| crystal | symmetry | system | theory | remark | result |
|---|---|---|---|---|---|
| GaPTe2Se2 | P1 | - | mTASK | - | CBM effective mass 0.72 m_e |
| Ti₄ZnAlN₂ | P6̄m2 | - | r2SCAN | - | absorptive part ε2 of the interband dielectric function averaged from 800 to 2500 nm 40 |
| YMg₃Ni₇Rh | R3m | - | r2SCAN | - | EFG Vzz (Y) 0.72 ×10²¹ V/m²; asymmetry parameter of the electric field gradient at Y 0.00; EFG Vzz (Rh) -9.83 ×10²¹ V/m²; asymmetry parameter of the electric field gradient at Rh 0.00 |
| ZrSi2O6 | C2/c | interstitial O | r2SCAN with HSE06 band edges | - | (+1/0) thermodynamic transition level above the valence band edge 1.55 eV; (+1/0) thermodynamic transition level below the conduction band edge 5.23 eV; (0/-1) thermodynamic transition level above the valence band edge 3.25 eV; (0/-1) thermodynamic transition level below the conduction band edge 3.53 eV; (-1/-2) thermodynamic transition level above the valence band edge 3.75 eV; (-1/-2) thermodynamic transition level below the conduction band edge 3.03 eV |
| CoPd₅Pb₃BiSe₄ | P1 | - | r2SCAN | the magnetic order is undecided | magnetic moment 0.13 μB per atom |
| InGa3Se3S | Pm | sheet, 2 layers | PET-OMat-S+D3(BJ) (machine-learned potential) | - | energy of cleavage 0.32 J/m² |
| CaAg(111) on CrO₂(110) | - | - | r2SCAN+rVV10 | - | work of separation 3.52 J/m²; minimum interfacial distance 2.14 Å; contact potential across the interface -2.90 eV |
| Ta2O5 | Pmmn | at 20 GPa | PBEsol | - | frequency of the lowest Γ-point optical mode (negative values denote imaginary frequencies) -119.0 cm⁻¹ |
| BaAuZn2Ga | I4mm | - | r2SCAN | - | ε2^inter(3 eV) 8.3; ε2^inter(5 eV) 5.1 |
| ScInTe₃ | R3m | (101̄7) facet | r2SCAN+rVV10 | - | surface formation energy 0.52 J/m² |
| Ca2MnTeO6 | Fm-3m | - | PBEsol | not the ground state | frequency of the lowest Γ-point optical mode (negative values denote imaginary frequencies) -224.7 cm⁻¹ |
| C₉H₁₃Cl₂CuN₃ | P1̄ | - | r2SCAN+rVV10 | - | mean Bader effective charge QB of N -1.23 e; mean Bader effective charge QB of H 0.14 e; mean Bader effective charge QB of Cu 1.06 e; mean Bader effective charge QB of C 0.26 e; mean Bader effective charge QB of Cl -0.72 e |
| Sr₂CdAs₂ | Cmc2₁ | - | r2SCAN+rVV10 | - | B/G ratio 1.63; longitudinal acoustic velocity 4.00 km s⁻¹; transverse wave speed cT 2.33 km s⁻¹; average sound velocity 2.58 km s⁻¹; Debye temperature (ΘD) 252 K; minimum phonon thermal conductivity 0.52 W/mK |
| rhombohedral LaAlO3 | R-3c | Mg on Al's site next to Mg on Al's site | r2SCAN | a level of Mg_Al–Mg_Al may be missing | Eb for (Mg_Al-Mg_Al)⁻² from Mg_Al⁻¹ + Mg_Al⁻¹ (energy released on pairing) -0.27 eV |
| amorphous Sc₂O₃/ML WS₂ | - | - | dielectric-dependent PBE0 | a learned potential made the glass; this method failed its lab check | theoretical gate dielectric bandgap 5.777 eV |
| LaCuS₂ | P3m1 | +1.5% [0001]/[11̄00] shear strain | PBEsol | - | frequency of the lowest Γ-point optical mode (negative values denote imaginary frequencies) 73.23 cm⁻¹ |